Calculated properties

HSE predicts that Cs on the Ba site (Cs_{Ba}) in Ba₂IrO₄ (barium iridium oxide) (No. 139) (with 25% cesium) has a DOS within ~0.4 eV of E_F of 0.269 states/eV per atom.
r²SCAN predicts that BaAg₆P₂ (barium silver phosphide) (No. 123) has a DOS within ~0.4 eV of E_F of 0.239 states/eV per atom.
SOGGA predicts that intermetallic FeCo₅Ga₆ (No. 71) has a DOS within ~0.4 eV of E_F of 0.530 states/eV per atom.
MS1 predicts that NiCu4 (P42/m) (at 4 GPa) has a DOS within ~0.4 eV of E_F of 0.498 states/eV per atom.
LAK predicts that Cd5HgO6 (C2/m) has a DOS within ~0.4 eV of E_F of 0.238 states/eV per atom.
DFT-LDA predicts that intermetallic CoIn₂ (No. 70) (pressure: 10 GPa) has a DOS within ~0.4 eV of E_F of 0.872 states/eV per atom.
rMGGAC predicts that tetragonal Mo2B (I4/mcm) has a DOS within ~0.4 eV of E_F of 0.597 states/eV per atom.
HSE gives Br on the Se site (Br_{Se}) (4-fold site) in Mo₆BiSe₈ (molybdenum bismuth selenide) (No. 148) (substitution level 1/16) (remark: doubtful: the cells may differ in a second way, such as a distortion that only some of them made, so their differences needn't come from the stated change) a DOS within ~0.4 eV of E_F of 0.260 states/eV per atom.
LDA (VWN) gives intermetallic In₇Sn₂ (No. 162) a DOS within ~0.4 eV of E_F of 0.456 states/eV per atom.
r²SCAN+D3(BJ) predicts that AsCa₂PPb₂ (No. 99) has a DOS within ~0.4 eV of E_F of 0.225 states/eV per atom.
DFT-LDA predicts that MgCu₂ZnO₄ (magnesium copper zinc oxide) (No. 5) has a DOS within ~0.4 eV of E_F of 0.483 states/eV per atom and a largest on-site spin moment of 0.000 μ_B.
r²SCAN predicts that La₂Cu₂O₅ (lanthanum copper oxide) (No. 55) (under biaxial strain of +1.6% in the (100) plane, other dimensions fixed) has a DOS within ~0.4 eV of E_F of 0.238 states/eV per atom, a total energy per atom referenced to zero strain of 5.737 meV atom⁻¹ and an average in-plane stress (tensile positive) of 4.491 GPa.
r²SCAN predicts that Li substituting for Ag in Pd5Au4Ag2 (P-1) (1 in 6) has a DOS within ~0.4 eV of E_F of 0.557 states/eV per atom.
r²SCAN gives As on the Se site (As_{Se}) (site 1 of 3) in Se₅Sn₅Te (No. 2) (substitution level 1/15) (remark: doubtful: the cells may differ in a second way, such as a distortion that only some of them made, so their differences needn't come from the stated change) a DOS within ~0.4 eV of E_F of 0.297 states/eV per atom.
HSE gives Ti2V6C4As3P (Cm) (remark: doubtful: the average over energy may be far from the value at the Fermi level itself, and can even change the other way) a DOS within ~0.4 eV of E_F of 0.288 states/eV per atom.
vdW-DF3-opt1 predicts that Re₃S₆Se₄W₂ (No. 8) has a DOS within ~0.4 eV of E_F of 0.356 states/eV per atom.